DFT results

Formula & Symmetry & Theory & Distance to the convex hull [meV atom⁻¹] & Cohesive energy per atom [eV atom⁻¹] & ρ [g/cm³] & E$_{form}$ (SOC) [eV atom⁻¹] \\
\hline
PbSrBa$_2$Se$_4$ & P2/m & r²SCAN+rVV10 & 18 & 4.48 & 5.60 & -1.916 \\